Calculated properties

With SevenNet-l3i5 (machine-learned potential), we obtain for PtCd7 [Fm-3m] a lowest ω_opt(Γ) (< 0 if imaginary) of 24.60 cm-1.
With WC, we obtain for hexagonal TiIrGe [P6̄m2] a density of states N(E) averaged over approximately EF ± 0.2 eV of 0.678 states/eV per atom and a mean magnitude of the group velocity on the Fermi surface of 4.152 10⁵ m/s.
Calculations on the Sc₃Si₅/Si(110) interface, with segregated Ti with DFT-r2SCAN yield an interface energy of 0.29 J/m2.
With r2SCAN+rVV10, we obtain for monoclinic MnTiTe₄ [P2/m] a total magnetic moment per atom of 0.55 μB/atom.
With DFT-r2SCAN, we obtain for Hf6NiSi2 [P-62m] a Hf 5d PDOS at EF (states/eV/Hf atom) of 0.81, a Ni 3d PDOS at EF (states/eV/Ni atom) of 0.35 and a Si 3p PDOS at EF (states/eV/Si atom) of 0.21.
With DFT-r2SCAN, we obtain for an orthorhombic NaFe₂GeN(1 0 0) slab [Cmcm] a WF of 3.92 eV.
Calculations on a spinel CuRh₂S₄(1 0 0) slab with BEEF-vdW, on RPBE's structures yield an E_ads(H) from BEEF-vdW of -0.38 eV, an E_ads(S) from BEEF-vdW of 0.03 eV and a hydrogen adsorption energy minus sulfur adsorption energy with the BEEF-vdW functional of -0.41 eV.
With DFT-HSE06, we obtain for cubic RuZn₇ [Fm3̄m] a calculated electronic band gap of 0.00 eV.
With DFT-r2SCAN, we obtain for SrRhCu [Imma] a Vzz at the Cu nucleus of -5.99 ×10²¹ V/m², a Cu quadrupolar asymmetry parameter ηQ of 0.52, a magnitude of the Cu quadrupole coupling constant of 31.8 MHz and a Cu NQR frequency ν_NQR (highest line) of 16.6 MHz.
Calculations on NbNi2TeSe2 [P21/m] with r2SCAN+rVV10 yield an E_form of -0.56 eV atom⁻¹.
With DFT-r2SCAN, we obtain for monoclinic Y₇Fe₄C₉ [C2/m] a Fermi-level density of states of 0.15 per eV per atom.
Calculations on CaFe2O4-type BaGd₂O₄ (calculated at 300 K) with DFT-r2SCAN yield a κ-weighted median phonon group velocity for transport along the least conductive direction of 1.9 km s⁻¹ and a median phonon lifetime (heat-carrying modes, minimum-κ direction) of 20 ps.